Simulation summary

Calculations on delta-aluminum oxide hydroxide in No. 31 with r²SCAN shifted to the HSE06 gap yield a direct absorption onset at α = 1 μm⁻¹ of 7.92 eV, a computed offset of the absorption onset above the band gap of 0.06 eV, a direct absorption onset at α = 10 μm⁻¹ of 8.76 eV, an α_direct at λ = 589 nm of 0.00 per μm and an ideal solar cell efficiency for a 0.5 μm thick absorber with direct absorption only of 0.0 %.